Simulation summary

Compound; Space group; Theory; Remark; Bulk-to-shear modulus ratio; Speed of sound (longitudinal) [km s⁻¹]; Transverse sound velocity [km s⁻¹]; Average elastic wave velocity vm [km s⁻¹]; Debye temperature [K]; Minimum phonon thermal conductivity [W/m-K]
tetragonal SrY2PdO5; P4/mbm; DFT (r2SCAN); -; 2.78; 5.85; 2.89; 3.24; 406; 1.1
monoclinic Mg2Pd3Zn4; C2/m; DFT (r2SCAN); metallic, and in good metals electrons carry most of the heat; 2.84; 4.56; 2.23; 2.51; 304; 0.83
hexagonal Cs4K2SbAs; P-6m2; r2SCAN+rVV10; -; 1.91; 2.43; 1.35; 1.50; 125; 0.22
orthorhombic Hf2ZrNiPt2Al3; Amm2; DFT (r2SCAN); metallic, and in good metals electrons carry most of the heat; 2.02; 5.09; 2.78; 3.10; 360; 0.90
Ag5Al2F12; C2/m; DFT (r2SCAN); -; 5.94; 3.80; 1.41; 1.60; 198; 0.64
monoclinic Ge2TeS2; Cc; r2SCAN+rVV10; -; 1.58; 1.98; 1.16; 1.29; 120; 0.24
cubic La7Sb; Fm-3m; DFT (r2SCAN); metallic, and in good metals electrons carry most of the heat; 1.61; 2.99; 1.74; 1.93; 179; 0.35
orthorhombic La2CoB10; Pbam; DFT (r2SCAN); metallic, and in good metals electrons carry most of the heat; 1.17; 8.61; 5.44; 5.99; 816; 2.3
cubic Pt3Al; Pm-3m; DFT (r2SCAN); metallic, and in good metals electrons carry most of the heat; 2.47; 4.70; 2.41; 2.70; 328; 0.88
tetragonal Y3AuAl2; P4/mmm; DFT (r2SCAN); metallic, and in good metals electrons carry most of the heat; 2.36; 4.29; 2.24; 2.50; 260; 0.59
VRuRh4; Cmmm; DFT (r2SCAN); metallic, and in good metals electrons carry most of the heat; 1.83; 6.48; 3.64; 4.06; 507; 1.3
monoclinic La6Sb3AsSe2; C2/m; r2SCAN+rVV10; metallic, and in good metals electrons carry most of the heat; 1.76; 4.27; 2.43; 2.70; 254; 0.51
CaCu2AlSi; Imm2; DFT (r2SCAN); metallic, and in good metals electrons carry most of the heat; 1.98; 5.80; 3.19; 3.55; 412; 1.0
orthorhombic Ca3TaN3; Cmcm; DFT (r2SCAN); -; 1.79; 5.67; 3.21; 3.57; 413; 1.0
monoclinic UMoO6; P21/c; DFT (r2SCAN); -; 0.94; 2.87; 1.90; 2.08; 243; 0.57
Pb2GeS4; P21/c; r2SCAN+rVV10; -; 2.27; 2.81; 1.48; 1.66; 168; 0.37
cubic Ni2ZnIn; Fm-3m; DFT (r2SCAN); metallic, and in good metals electrons carry most of the heat; 4.59; 4.59; 1.88; 2.13; 267; 0.82
Pd3Ag7; C2/m; DFT (r2SCAN); metallic, and in good metals electrons carry most of the heat; 3.34; 4.02; 1.86; 2.09; 245; 0.67
orthorhombic SrMgAl2; Cmcm; DFT (r2SCAN); metallic, and in good metals electrons carry most of the heat; 1.30; 5.56; 3.43; 3.78; 385; 0.81
monoclinic CuGeSe3; C2/m; r2SCAN+rVV10; metallic, and in good metals electrons carry most of the heat; 1.80; 3.34; 1.88; 2.10; 220; 0.49
tetragonal ScCoGa5; P4/mmm; DFT (r2SCAN); metallic, and in good metals electrons carry most of the heat; 1.74; 5.22; 2.98; 3.31; 393; 0.99
orthorhombic CaAgP; Pnma; DFT (r2SCAN); -; 1.67; 5.14; 2.97; 3.30; 362; 0.84
trigonal BaMnWO6; P312; r2SCAN+U; -; 2.37; 5.16; 2.68; 3.00; 366; 0.99
triclinic BiCoO(AsO4); P-1; r2SCAN+U; -; 2.18; 4.12; 2.20; 2.46; 308; 0.84
orthorhombic LiHSeO3; P212121; DFT (r2SCAN); -; 1.78; 3.70; 2.10; 2.33; 300; 0.82
cubic Ni3In7; Im-3m; DFT (r2SCAN); metallic, and in good metals electrons carry most of the heat; 1.84; 4.25; 2.39; 2.65; 294; 0.70
CaPd4Au8; I4/mmm; DFT (r2SCAN); metallic, and in good metals electrons carry most of the heat; 3.91; 3.44; 1.50; 1.70; 192; 0.52
Y3Mn2Sb3O14; R-3m; r2SCAN+U; -; 1.83; 7.16; 4.02; 4.48; 576; 1.6
Ca5Sn2Sb; I4/mcm; DFT (r2SCAN); -; 1.33; 4.47; 2.74; 3.03; 286; 0.56
monoclinic Zr10C9; C2/c; DFT (r2SCAN); metallic, and in good metals electrons carry most of the heat; 1.31; 8.04; 4.94; 5.45; 676; 1.7
BaSrSeS; R3m; r2SCAN+rVV10; -; 1.64; 4.36; 2.53; 2.81; 265; 0.53
tetragonal Mg2CdZn2S5; I-4m2; DFT (r2SCAN); -; 2.75; 5.37; 2.66; 2.98; 318; 0.76